| crystal | space group | method | result |
|---|---|---|---|
| HfZrGe2O8 | P2 | r2SCAN | cell volume V (12 atoms) 128.8 Å³; volume per atom 10.73 Å³ |
| Li2ZnGa | R-3m | r2SCAN+rVV10 | cell volume (hexagonal axes) 338.4 Å³; number of formula units Z 6 |
| NiH4I2O10·6H2O | P21/c | r2SCAN+rVV10 | unit cell volume (Z = 2) 607.6 Å³; volume per atom 8.680 Å³ |
| NaCuIn2S4 | I-4 | r2SCAN | unit cell volume (16 atoms) 379.7 Å³ |
| Sn2HgS3 | I4/mmm, #139 | PBEsol | unit cell volume 268.8 Å³; number of atoms in the cell 12 |
| Cu2NiSnO4 | P2/m, #10 | r2SCAN+U | cell volume 97.28 Å³; number of atoms in the cell 8 |
| Ce2O2Te | P-3m1 | r2SCAN | volume of the conventional unit cell (Z = 1) 108.3 Å³ |
| Ge2Sn3 | R-3m, #166 | PBE | unit cell volume (hexagonal axes, 30 atoms) 941.6 Å³; volume per atom 31.39 Å³ |